- Fe$_{3}$Ni$_{13}$ (P-6m2): PBEsol+DMFT at 600 K with a fixed double counting, paramagnetic charge gap of the paramagnetic DMFT solution 0.0 eV, largest DMFT instantaneous local moment m$_{inst}$ along the spin quantisation axis 2.81 Bohr magnetons, maximum single-axis long-lived local moment of the paramagnetic phase from DMFT 2.59 Bohr magnetons
- LaMg$_{2}$NbN$_{4}$ (Pmn2$_{1}$), Al$_{Mg}$ center, in the growth regime where the defect forms most readily: r2SCAN with HSE06 band edges (remark: further charges may be stable) defect formation energy at mid-gap 0.22 eV
- InGa$_{3}$P$_{3}$Sb (Pm): DFT-r2SCAN V/N 23.7 Å³/atom
- Sr2TaO3N (Cmcm): DFT-HSE06 calculated band gap 2.00 eV
- CeAgAsO (P4/nmm): DFT-r2SCAN ε′(633 nm) -5.3, imaginary permittivity ε″ at 633 nm 7.5
- LiSc2NbO6 (R3): WC calculated max. energy gap near E$_{F}$ 3.836 eV, calculated E$_{LUMO}$ − E$_{HOMO}$ 3.836 eV
- M'-type yttrium tantalate, Cu$_{Y}$ center: the study of a defect (r2SCAN, along one configuration coordinate) full width at half height of the defect luminescence band at 300 K 0.58 eV, defect Huang-Rhys factor S 9.9
- Ba8ZnSn2 (C2/m): DFT-r2SCAN V/N 46.0 Å³/atom
- amorphous gallium tin hafnium oxide (Ga$_{0.61}$Sn$_{0.29}$Hf$_{0.1}$O$_{1.695}$): r2SCAN+rVV10 (remark: a learned potential made the glass) vibrational specific heat (harmonic, T = 500 K) 0.489 J/g·K, vibrational specific heat (harmonic, T = 600 K) 0.506 J/g·K
- CaCuBiTe$_{3}$ (P2$_{1}$/m): optB88-vdW calculated band gap 0.81 eV
- TiIr$_{2}$Al$_{3}$ (Pmc2$_{1}$): DFT-r2SCAN ε′(633 nm) 7.1, imaginary permittivity ε″ at 633 nm 19
- YRhAu2 (I-4m2): DFT-r2SCAN ⟨V$_{Bader}$⟩(Y) 13.2 Å^3, ⟨V$_{Bader}$⟩(Rh) 18.8 Å^3, ⟨V$_{Bader}$⟩(Au) 20.7 Å^3
- Co$_{2}$Ti$_{3}$O$_{8}$ (C2/m): DFT-r2SCAN density ρ 4.622 g/cm³, ⟨d$_{NN}$⟩ 1.937 Å, unit-cell edge length a 9.443 Å, unit-cell edge length b 5.898 Å, lattice parameter c 5.043 Å, lattice angle β of the conventional cell 94.84 °
- RuFe3Ga4 (P4/mmm): PBEsol+DMFT maximum dynamically screened moment of a d shell in the paramagnetic state 0.855 Bohr magnetons, maximum instantaneous local moment of a d shell 1.880 Bohr magnetons, quasiparticle mass enhancement factor m*/m$_{b}$ 1.877
- C13H7Cl2N2O2 (P-1): r2SCAN+rVV10 ⟨V$_{Bader}$⟩(C) 10.0 Å^3, ⟨V$_{Bader}$⟩(H) 6.4 Å^3, ⟨V$_{Bader}$⟩(O) 17.0 Å^3, ⟨V$_{Bader}$⟩(N) 9.3 Å^3, ⟨V$_{Bader}$⟩(Cl) 29.6 Å^3
- Y$_{4}$Ga$_{2}$SiSb (Cmcm): DFT-r2SCAN formation energy -0.92 eV per atom